Computed values

PBEsol+DMFT run on CuBa2O2Se (space group P4/mmm, #123) finished: electronic specific-heat coefficient γ = 6.396 mJ/(mol K²)
PBEsol+DMFT run on Sc-Cr-Ir compound Sc2CrIr9 (space group P4/mmm, #123) finished: electronic specific-heat coefficient γ = 28.72 mJ/(mol K²)
PBEsol+DMFT run on Rh-Co-Hg-Ga compound RhCoHgGa (space group F-43m, #216) finished: electronic specific-heat coefficient γ = 10.228 mJ/(mol K²)
PBEsol+DMFT run on niobium cobalt boride (NbCo3B2) (space group P6/mmm, #191) finished: electronic specific-heat coefficient γ = 8.964 mJ/(mol K²)